AgCd2F12KLa2 (P-6)
functional: RS-DDH
calculated bandgap energy: 6.5 eV

C12H18ClIrO (P-1)
functional: r2SCAN+rVV10
electron DOS mass mde: 5.9 m₀
effective DOS Nc (T = 300 K): 3.6e+20 cm^-3
spacing of the two lowest CBs: 0.01 eV
mh*: 12 m₀
effective hole mass for density of states calculations: 10 m₀
effective density of states in the valence band at 300 K: 8.2e+20 cm^-3